Formula; Space group; Functional; Remark; Result
Cs2AgYCl6; Fm-3m, no. 225; PET-OMat-S (machine-learned potential); -; volume of the unit cell (Z = 4) 1276 Å³
Ta4Au; I4/m, no. 87; EAM (force field); doubtful: it relaxed to a cell whose proportions differ from the given one's by over 8%; unit-cell volume (Z = 2) 183.4 Å³
NbAl; Pnma, no. 62; DFT-r2SCAN; -; unit cell volume (Z = 4) 134.0 Å³
Au2Cu3NiGa2; Amm2, no. 38; DFT-PBEsol; -; cell volume (16 atoms) 216.3 Å³
chalcopyrite zinc tin antimonide; -; DFT-HSE06; -; "unit-cell volume 507.4 Å³; number of atoms in the cell 16"
Ba3SnTe4; R3m; DFT-HSE06; -; "volume of the conventional unit cell (hexagonal axes) 1025 Å³; number of atoms in the cell 24; volume per atom 42.70 Å³"
Cd5MgSSe5; R3; r2SCAN0; -; conventional cell volume (hexagonal axes, Z = 3) 989.2 Å³
B8N4AsP3; R3m, no. 160; DFT-PBEsol; -; "unit cell volume (hexagonal axes) 429.3 Å³; number of formula units Z 3"
Ti3Se2S3Te; P1; r2SCAN+D3(BJ); -; "volume of the conventional unit cell 194.5 Å³; number of atoms in the cell 9"
HoMgSiH; P4/nmm, no. 129; DFT-r2SCAN; -; "volume of the unit cell 129.4 Å³; number of atoms in the cell 8"
Cu2CdGeTe4; I-42m; DFT-r2SCAN; -; "cell volume V (Z = 2) 458.2 Å³; volume per atom 28.64 Å³"
Pb4MgIn2O8; P-1, no. 2; DFT-r2SCAN; -; "volume of the conventional unit cell 247.2 Å³; number of formula units Z 1; volume per atom 16.48 Å³"
Cr4Mn5; I4/mmm, no. 139; DFT-r2SCAN; -; volume of the unit cell (Z = 2) 256.7 Å³
PaAl4; Imma; BEEF-vdW; -; "unit cell volume 383.4 Å³; number of formula units Z 4; volume per atom 19.17 Å³"
RaSrMgMoO6; F-43m; r2SCANh; -; "conventional cell volume 522.3 Å³; number of formula units Z 4"
rock-salt sodium hydride; -; rev-vdW-DF2; -; "unit cell volume 111.6 Å³; number of formula units Z 4"
RbCu2I3; Cmcm, no. 63; r2SCAN+rVV10; -; "volume of the conventional unit cell 792.7 Å³; number of formula units Z 4"
Ba3SrSn2O8; Amm2, no. 38; DFT-HSE06; -; "volume of the unit cell 447.5 Å³; number of atoms in the cell 28"
trigonal barium silicide; P-3m1, no. 164; HSE12; -; "cell volume V 76.19 Å³; number of formula units Z 1"
RhPtGe; F-43m, no. 216; DFT-r2SCAN; -; "cell volume 190.5 Å³; number of atoms in the cell 12"
SnSi3C2Ge2; P3m1, no. 156; rev-vdW-DF2; -; "volume of the unit cell 131.3 Å³; number of atoms in the cell 8"
CdZn3STe3; Amm2; Stillinger-Weber (force field); -; "cell volume V 438.3 Å³; number of atoms in the cell 16"
Ta3Ni; Pm-3m, no. 221; SCAN; -; unit cell volume (4 atoms) 63.67 Å³
Mg3Co2Cu; Cmmm; PET-OMat-S (machine-learned potential); -; volume of the conventional unit cell (Z = 2) 171.9 Å³